Computed values

Compound & Symmetry & Case & Theory & Surface energy [J/m2] \\
\hline
BaSb2Te4 & R-3m & (0001) surface & r2SCAN & 0.05 \\
Sn3Ba5O (001) & I4/mcm & - & r2SCAN+rVV10 & 0.64 \\